orthorhombic InScN2 [Pna2_1, No. 33] by DFT (PBEsol) => unit-cell volume 236.6 Å³, number of atoms in the cell 16, volume per atom 14.79 Å³
orthorhombic silicon carbide (SiC) [Imm2, No. 44] by WC => cell volume V (Z = 4) 90.40 Å³
triclinic CoAgF5 [P-1, No. 2] by r2SCAN+U => unit cell volume 95.27 Å³, number of atoms in the cell 7
C14H10BrN3 [Cc] by r2SCAN+rVV10 => cell volume (Z = 4) 1219 Å³, volume per atom 10.88 Å³
NbPt2 [Cmcm] by SevenNet-0 (machine-learned potential) => cell volume 198.2 Å³, number of formula units Z 4, volume per atom 16.51 Å³
orthorhombic NbTaN3 [Pnma, No. 62] by r2SCAN meta-GGA => unit-cell volume 199.6 Å³, number of formula units Z 4
wolframite-type InVO4 [P2/c] by SevenNet-l3i5 (machine-learned potential) => cell volume 137.9 Å³, number of formula units Z 2
orthorhombic Rh3ScO6 [Pca2_1, No. 29] by r2SCAN meta-GGA => unit cell volume (Z = 4) 424.8 Å³
orthorhombic NbTiBiO6 [Pna2_1, No. 33] by r2SCAN+rVV10 => volume of the conventional unit cell 438.8 Å³, number of atoms in the cell 36
monoclinic GeBiTe2 [C2/m, No. 12] by PET-OMAD-S (machine-learned potential) (remark: doubtful: it relaxed to a cell whose proportions differ from the given one's by over 8%) => volume of the conventional unit cell (32 atoms) 933.3 Å³
trigonal AlGaP2 [P3m1, No. 156] by GFN1-xTB (tight binding) => unit cell volume 87.70 Å³, number of formula units Z 1, volume per atom 21.92 Å³
CuAl2-type NiTa2 [I4/mcm, No. 140] by DFT (PBEsol) => unit cell volume 182.5 Å³, number of formula units Z 4